Simulation summary

* Hf3ZrCo4Ni4In4 (space group P-43m): DFT (r2SCAN) unit-cell volume 246.4 Å³, number of formula units Z 1
* HgB<sub>2</sub>C<sub>8</sub>P<sub>8</sub> (space group P-3m1, No. 164): r2SCAN+D3(BJ) unit cell volume 452.5 Å³, number of atoms in the cell 19, volume per atom 23.82 Å³
* HfTa3C4 (space group Pm-3m): DFT (PBEsol) cell volume 89.59 Å³, number of formula units Z 1
* BaPtSn<sub>3</sub> (space group I4mm, No. 107): HISS+SOC conventional cell volume (10 atoms) 265.2 Å³